First-principles data

crystal  space group  theory  result
RaNb<sub>2</sub>F<sub>11</sub>  Ibam  r²SCAN  saturation magnetization 0.047 T; spin polarization at the Fermi level 100 %
Na3TiCl6  P21/c  r2SCAN+U  saturation magnetization 0.051 T
CaFeIn<sub>3</sub>O<sub>4</sub>  R-3m  r²SCAN  saturation magnetization 0.22 T; energy change from FM to the most stable non-FM ordering 4 meV per magnetic atom
Ra<sub>2</sub>AmSbO<sub>6</sub>  R-3m  r²SCAN  saturation magnetization 0.43 T